Compound  Symmetry  Method  Result
Rb2MnTe2  Ibam, #72  r²SCAN+rVV10  single-crystal elastic constant C44 3.1 GPa; single-crystal elastic constant C55 8.6 GPa; single-crystal elastic constant C66 4.7 GPa
Ag5Bi  Cmmm, #65  r2SCAN  single-crystal elastic constant C44 23.3 GPa; single-crystal elastic constant C55 33.7 GPa; single-crystal elastic constant C66 23.5 GPa
Nb6InSi  Pm-3, #200  r2SCAN  single-crystal elastic constant C11 286 GPa; single-crystal elastic constant C12 116 GPa; single-crystal elastic constant C44 44.5 GPa
Rb2TeSe4  C2/m, #12  r²SCAN+rVV10  single-crystal elastic constant C11 35.6 GPa; single-crystal elastic constant C12 18.5 GPa; single-crystal elastic constant C13 14.4 GPa; single-crystal elastic constant C22 36.6 GPa; single-crystal elastic constant C23 10.9 GPa; single-crystal elastic constant C33 37.0 GPa